Ni2O(PO4) (space group Pnma) by r2SCAN+U → normalized volume derivative of the magnetic moment, (V/M)(dM/dV) 0.64
AlCrV3 (space group C2/m, monoclinic) by r2SCAN meta-GGA → normalized volume derivative of the magnetic moment, (V/M)(dM/dV) 3.57, bulk modulus (K) 129 GPa
GaNi5Se2 (space group I4/mmm, tetragonal) by r2SCAN+rVV10 → normalized volume derivative of the magnetic moment, (V/M)(dM/dV) 2.30, bulk modulus (K) 52.2 GPa
CoRh2Sc3 (space group P4/mmm, tetragonal) by r2SCAN meta-GGA → normalized volume derivative of the magnetic moment, (V/M)(dM/dV) 2.35
FeNb2Se6 (space group C2/m, monoclinic) by r2SCAN+rVV10 → normalized volume derivative of the magnetic moment, (V/M)(dM/dV) 0.19, bulk modulus (K) 32.1 GPa
AlO8VW2 (space group P2/c, monoclinic) by r2SCAN+U → normalized volume derivative of the magnetic moment, (V/M)(dM/dV) 0.33, bulk modulus (K) 230 GPa
FeNb2Se4 (space group C2/m, monoclinic) by r2SCAN meta-GGA → normalized volume derivative of the magnetic moment, (V/M)(dM/dV) 0.39, bulk modulus (K) 79.7 GPa
Ru4Ti5V (space group P4/mmm, tetragonal) by r2SCAN meta-GGA → normalized volume derivative of the magnetic moment, (V/M)(dM/dV) 2.25, bulk modulus (K) 196 GPa
Mn2WSe4 (space group P1) by r2SCAN meta-GGA → normalized volume derivative of the magnetic moment, (V/M)(dM/dV) 0.69, bulk modulus (K) 34.1 GPa
BaCo5Cu3O24Sr7 (space group Cm, monoclinic) by r2SCAN+U → normalized volume derivative of the magnetic moment, (V/M)(dM/dV) 1.85, bulk modulus (K) 122 GPa
alpha-Co2P2O7 (space group P21/c) by r2SCAN+U → normalized volume derivative of the magnetic moment, (V/M)(dM/dV) 0.01, bulk modulus (K) 129 GPa
Nb2TaTe8V (space group R3m, rhombohedral) by r2SCAN+rVV10 → normalized volume derivative of the magnetic moment, (V/M)(dM/dV) 1.54, bulk modulus (K) 28.9 GPa